We ran r²SCAN+rVV10 on EuCaBaSb2 (Cmc21, #36) and found that its energy above hull is 15 meV/atom, its cohesive energy is 3.75 eV/atom, its states at Fermi level is 0.05 per eV per atom, its unenhanced Sommerfeld coefficient is 0.55 mJ/(mol K²), its density is 5.15 g/cm³ and its formation energy with spin-orbit coupling is -1.265 eV/atom.
We ran r²SCAN+rVV10 on Sn4Te2SeS (P2/m) and found that its energy above hull is 50 meV/atom, its cohesive energy is 3.42 eV/atom, its states at Fermi level is 0.004 per eV per atom, its unenhanced Sommerfeld coefficient is 0.08 mJ/(mol K²), its density is 6.14 g/cm³ and its formation energy with spin-orbit coupling is -0.330 eV/atom.